Simulation summary

SeF (space group P1) by r²SCAN+rVV10 => volume 20.4 Å³ per atom
intermetallic VAl$_3$ (space group Pm$\bar{3}$m), at a pressure of 12 GPa by HSE06 => volume 13.4 Å³ per atom
Cs3RbTl2H6 (space group P-3m1) by r²SCAN+rVV10 => volume 25.4 Å³ per atom
intermetallic Hf$_3$PdAl$_2$ (space group Fd$\bar{3}$m) by r2SCAN => volume 18.3 Å³ per atom